{"compound": "VNiZn", "space_group": "Imm2", "method": "GGA-PBE", "volume of the conventional unit cell (Z = 2) [Å³]": 75.25}
{"compound": "NiRhPdGa", "space_group": "F-43m", "method": "r²SCAN", "volume of the conventional unit cell [Å³]": 212.1, "number of formula units Z": 4, "volume per atom [Å³]": 13.25}
{"compound": "RuRh4", "space_group": "C2/m", "method": "DFT-LDA", "volume of the conventional unit cell [Å³]": 132.6, "number of formula units Z": 2}
{"compound": "LiSrBO3", "space_group": "P21/c", "method": "rVV10", "volume of the conventional unit cell [Å³]": 286.8, "number of atoms in the cell": 24}
{"compound": "HfMoTiN3", "space_group": "Imm2", "method": "vdW-DF-C09", "volume of the conventional unit cell (12 atoms) [Å³]": 124.1}
{"compound": "In4PSb3", "space_group": "R3m", "method": "r²SCAN", "volume of the conventional unit cell (hexagonal axes) [Å³]": 786.4, "number of atoms in the cell": 24}
{"compound": "GeSi2", "space_group": "Imm2", "method": "DFT-LDA", "volume of the conventional unit cell [Å³]": 242.8, "number of atoms in the cell": 12, "volume per atom [Å³]": 20.24}
{"compound": "ScIn3N4", "space_group": "Pm-3m", "method": "GGA-PBE", "volume of the conventional unit cell (8 atoms) [Å³]": 101.7, "volume per atom [Å³]": 12.71}
{"compound": "LaZnSi", "space_group": "P-6m2", "method": "GGA-PBEsol", "volume of the conventional unit cell [Å³]": 65.31, "number of atoms in the cell": 3}
{"compound": "AuLi3", "space_group": "Pm-3m", "method": "GGA-PBEsol", "volume of the conventional unit cell [Å³]": 60.51, "number of formula units Z": 1}
{"compound": "ScMn2In4", "space_group": "I4/mmm", "method": "r²SCAN+rVV10", "volume of the conventional unit cell (Z = 2) [Å³]": 284.1}
{"compound": "LiYPdGe2", "space_group": "I-4m2", "method": "r²SCAN", "volume of the conventional unit cell [Å³]": 177.8, "number of formula units Z": 2, "volume per atom [Å³]": 17.78}